DFT results

Task: estimate the r²SCAN+U result for Fe13Mo3O24 [No. 164].
Answer: conventional cell volume (Z = 1) 448.0 Å³

Task: estimate the HSE result for CrMoB4 [No. 191] (remark: doubtful).
Answer: volume of the unit cell 99.36 Å³, number of atoms in the cell 12 and volume per atom 8.280 Å³

Task: estimate the GGA-PBEsol result for CsGaH2 [No. 63].
Answer: conventional cell volume (16 atoms) 343.3 Å³

Task: estimate the LDA result for HfZrAg2 [No. 99].
Answer: cell volume V 73.55 Å³ and number of formula units Z 1

Task: estimate the r²SCAN result for TiSn3O8 [No. 21].
Answer: unit cell volume (24 atoms) 314.6 Å³

Task: estimate the GGA-PBE result for PtNi2Si6 [No. 164].
Answer: unit cell volume 130.4 Å³, number of atoms in the cell 9 and volume per atom 14.49 Å³

Task: estimate the r²SCAN result for LiMn2Se2S [No. 36].
Answer: cell volume V 557.5 Å³ and number of formula units Z 4

Q: What does SevenNet-0 (machine-learned potential) give for ZrNbN2 [Pmma]?
A: The unit cell volume is 93.04 Å³, the number of atoms in the cell is 8 and the volume per atom is 11.63 Å³.

Task: estimate the GGA-PBE result for diamond-cubic Ge [No. 227].
Answer: unit cell volume 191.0 Å³ and number of atoms in the cell 8

Q: What does r²SCAN+U give for YVO3 [No. 185]?
A: The volume of the conventional unit cell (30 atoms) is 378.3 Å³.

Q: What does rMS-RPBEl give for TaVCSi [No. 164]?
A: The cell volume is 100.2 Å³ and the number of formula units Z is 2.

Task: estimate the r²SCAN+rVV10 result for C3O2S2F4 [P21/c].
Answer: unit cell volume 641.1 Å³, number of atoms in the cell 44 and volume per atom 14.57 Å³

Task: estimate the r²SCAN result for VMoO5F [No. 4].
Answer: volume of the unit cell 409.9 Å³, number of atoms in the cell 32 and volume per atom 12.81 Å³

Task: estimate the PET-OMat-S (machine-learned potential) result for La2PdPtAu2Al4 [No. 38].
Answer: unit cell volume (Z = 2) 413.0 Å³

Q: What does r²SCAN+rVV10 give for alpha-GaGeTe?
A: The cell volume V (hexagonal axes) is 500.0 Å³, the number of atoms in the cell is 18 and the volume per atom is 27.78 Å³.

Q: What does r²SCAN give for AuSc16Mo7O48 [No. 69]?
A: The unit cell volume is 3375 Å³ and the number of atoms in the cell is 288.

Q: What does GGA-PBEsol give for VCu3 [Fm-3m]?
A: The volume of the unit cell (Z = 4) is 188.2 Å³.

Task: estimate the r²SCAN result for Ag2CdVS2Te2 [Fmm2].
Answer: conventional cell volume 858.8 Å³ and number of formula units Z 4

Q: What does r²SCAN give for double perovskite Sr2YOsO6?
A: The volume of the unit cell (Z = 2) is 275.6 Å³.

Task: estimate the PET-OMAD-S+D3(BJ) (machine-learned potential) result for Ga4TeSeS2 [No. 8].
Answer: volume of the unit cell 363.4 Å³ and number of atoms in the cell 16

Task: estimate the r²SCAN result for Nb2Sn3Ge [Fdd2].
Answer: unit cell volume 1028 Å³ and number of atoms in the cell 48

Q: What does MEAM (force field) give for CoPt7 [No. 225]?
A: The volume of the unit cell (32 atoms) is 470.7 Å³ and the volume per atom is 14.71 Å³.

Q: What does r²SCAN give for Zr2Rh5AlB2 [No. 127]?
A: The unit cell volume is 268.6 Å³ and the number of atoms in the cell is 20.

Q: What does GGA-PBEsol give for CuO [No. 131]?
A: The unit-cell volume (Z = 2) is 42.65 Å³.

Task: estimate the r²SCAN+rVV10 result for C4H5N3O2 [No. 14].
Answer: unit cell volume 530.9 Å³ and number of formula units Z 4

Q: What does HSE give for Sc2ZnAl [No. 65]?
A: The unit cell volume (Z = 2) is 152.2 Å³.

Task: estimate the PET-MAD-S 1.6 (machine-learned potential) result for Pt5Cu [No. 6] (remark: doubtful).
Answer: unit cell volume (6 atoms) 90.06 Å³

Task: estimate the HSE result for ZrVGe [P4/nmm].
Answer: cell volume V (6 atoms) 99.97 Å³

Q: What does r²SCAN give for LiSiB6 [No. 64]?
A: The unit-cell volume (Z = 8) is 563.8 Å³.

Task: estimate the GGA-PBE result for Ta2S5 [No. 55].
Answer: volume of the conventional unit cell 383.7 Å³, number of atoms in the cell 14 and volume per atom 27.41 Å³

Q: What does r²SCAN give for Ti2CoZn [No. 123]?
A: The conventional cell volume (4 atoms) is 57.44 Å³.

Q: What does GGA-PBEsol give for LiLa2TaO6 [P21/c]?
A: The unit cell volume is 254.2 Å³ and the number of formula units Z is 2.